formula, space group, theory, formation enthalpy [eV/atom]
In₂GeF₆, No. 225, DFT-r2SCAN, -2.32
KCuHfTe₂S, No. 63, r2SCAN+rVV10, -1.07